Calculated properties

With r²SCAN+U, we obtain for CuMn₂F₆ (Cc) a D_calc of 4.53 g/cc.
Calculations on ScNiAl (Cmcm) with r2SCAN yield a D_calc of 4.71 g/cc, an energy of cohesion of 4.71 eV per atom and a density of states at the Fermi level of 0.60 per eV per atom.
With r2SCAN, we obtain for BaB₂O₄ (barium metaborate) (Aea2) a D_calc of 3.75 g/cc and an energy of cohesion of 6.57 eV per atom. Experimentally, BaB2O4 (β, R3c) has a density of 3.85 g/cm³ (calculated from X-ray cell, X-ray diffraction).
Calculations on AgVO₃ (silver vanadium trioxide) (I4₁) with r²SCAN+U yield a D_calc of 5.63 g/cc and a formation energy with respect to competing phases of 128 meV/atom. In the lab, AgVO3 (orthorhombic) shows a density of 5200 kg/m³.